Computed values

Within r2SCAN, TaPdNi₂ (space group P4/mmm) is found to have a calculated band gap Eg of 0.00 eV.

Li₂GeSe₃ (space group Cmc2₁) was studied in r2SCAN, where its ρ equals 3.74 g/cc, its energy relative to competing phases equals 2 meV/atom and its cohesion energy equals 3.34 eV atom⁻¹.